At the DFT-r2SCAN level, intermetallic Hf<sub>6</sub>Rh<sub>7</sub>Ga<sub>16</sub> (space group Fm-3m, cubic) shows a shear modulus of 55 GPa.

According to r²SCAN+rVV10, barium tin sulfide (Ba<sub>5</sub>SnS<sub>6</sub>) (space group C2/m, monoclinic) has a shear modulus of 25.7 GPa, a modulus of elasticity of 65.4 GPa, a transverse contraction ratio of 0.27, a ρ of 4.41 g/cm3, a B of 48.3 GPa and a universal anisotropic index of 1.3.

According to DFT-r2SCAN, yttrium cobalt germanide (YCoGe<sub>2</sub>) (space group Cmcm, orthorhombic) has a shear modulus of 44.7 GPa, a modulus of elasticity of 119 GPa, a transverse contraction ratio of 0.33, a ρ of 6.95 g/cm3, a B of 114 GPa and a universal anisotropic index of 0.31.

According to DFT-r2SCAN, Lu6MnCo9Si2 (space group P-3m1) has a shear modulus of 61 GPa and a modulus of elasticity of 157 GPa.

At the r²SCAN+rVV10 level, hafnium titanium sulfide (HfTi<sub>2</sub>S<sub>6</sub>) (space group P-31m, trigonal) shows a shear modulus of 28.8 GPa, a modulus of elasticity of 70.0 GPa, a transverse contraction ratio of 0.21, a ρ of 4.23 g/cm3, a B of 31.9 GPa and a universal anisotropic index of 4.6.

At the DFT-r2SCAN level, Sc2RhPdAl4 (space group Amm2) shows a shear modulus of 53.1 GPa, a modulus of elasticity of 138 GPa, a transverse contraction ratio of 0.30, a ρ of 4.93 g/cm3, a B of 114 GPa and a universal anisotropic index of 0.68.

According to DFT-r2SCAN, Cu<sub>2</sub>S<sub>3</sub>SiTeZn (space group Cm, monoclinic) has a shear modulus of 34.3 GPa, a modulus of elasticity of 89.6 GPa, a transverse contraction ratio of 0.30, a ρ of 4.65 g/cm3, a B of 76.3 GPa and a universal anisotropic index of 0.82.

At the DFT-r2SCAN level, intermetallic SrZrPd<sub>6</sub> (space group P4/mmm, tetragonal) shows a shear modulus of 51.9 GPa, a modulus of elasticity of 136 GPa, a transverse contraction ratio of 0.31, a ρ of 9.82 g/cm3, a B of 122 GPa and a universal anisotropic index of 0.18.

At the DFT-r2SCAN level, barium strontium fluoride (BaSr<sub>2</sub>F<sub>8</sub>) (space group Immm, orthorhombic) shows a shear modulus of 26.0 GPa, a modulus of elasticity of 68.8 GPa, a transverse contraction ratio of 0.32, a ρ of 4.75 g/cm3, a B of 64.1 GPa and a universal anisotropic index of 1.6.

At the DFT-r2SCAN level, intermetallic SrAg<sub>4</sub>Au<sub>2</sub> (space group Cmmm, orthorhombic) shows a shear modulus of 24.5 GPa, a modulus of elasticity of 66.8 GPa, a transverse contraction ratio of 0.36, a ρ of 10.3 g/cm3, a B of 77.8 GPa and a universal anisotropic index of 0.64.

At the DFT-r2SCAN level, intermetallic Ta<sub>2</sub>Pt<sub>9</sub>Ag (space group P4/mmm, tetragonal) shows a shear modulus of 93.2 GPa, a modulus of elasticity of 249 GPa, a transverse contraction ratio of 0.33, a ρ of 19.7 g/cm3, a B of 251 GPa and a universal anisotropic index of 0.38.

At the DFT-PBEsol level, Ti2TaMn3Ge3 (space group Amm2) shows a shear modulus of 94 GPa and a modulus of elasticity of 242 GPa.